DFT results

r²SCAN+rVV10 predicts that monoclinic Ba₃Ga₂As₄ [C2/c] has a bulk modulus of 43 GPa.